{"formula": "orthorhombic Rb2LiVO4 (rubidium lithium vanadium oxide)", "sg": "Cmc21, No. 36", "xc": "r2SCAN", "constant-volume specific heat capacity at 298 K [J/(g K)]": 0.533}
{"formula": "marcasite-type FeP2", "sg": "Pnnm, No. 58", "xc": "r2SCAN", "constant-volume specific heat capacity at 298 K [J/(g K)]": 0.506}
{"formula": "monoclinic CsV3O8 (cesium vanadium oxide)", "sg": "P21/m, No. 11", "xc": "r2SCAN", "constant-volume specific heat capacity at 298 K [J/(g K)]": 0.528}
{"formula": "monoclinic FeCO3", "sg": "C2/c, No. 15", "xc": "r²SCAN+U", "constant-volume specific heat capacity at 298 K [J/(g K)]": 0.672}